First-principles data

1. Cu2MgSiS4 (Pmn21), Mg 2p core level, reference: magnesium, in space group 194: DFT-r2SCAN electron binding energy with the valence band edge E_v taken as zero 50.68 eV, XPS chemical shift 1.18 eV, initial-state CLS -0.12 eV, final-state contribution to the core-level shift 1.31 eV
2. orthorhombic Te2SO7 (Pmn21), S 2p3/2 core level: DFT-HSE06 electron binding energy with the valence band edge E_v taken as zero 165.41 eV